Calculated properties

r²SCAN+rVV10 gives SnGa₂Br₆ (#146) a unit cell volume (hexagonal axes) of 874.3 Å³, a number of formula units Z of 3 and a volume per atom of 32.38 Å³.

r²SCAN gives MnFeB2 (Pmc21) a cell volume V of 66.56 Å³ and a number of atoms in the cell of 8.

GGA-PBE predicts that Co2NiSi2 (P-4c2) has a conventional cell volume of 241.0 Å³ and a number of formula units Z of 4.

r²SCAN+rVV10 gives 2H-tantalum ditelluride a unit cell volume (Z = 2) of 165.6 Å³ and a volume per atom of 27.60 Å³.